Simulation summary

- SrCu2SiS4 (I-42m), (100)-oriented surface, 9.2-Å-thick slab: SG4 surface ionization energy 4.84 eV
- RuIn3 (P42/mnm): SCAN formation energy -0.26 eV per atom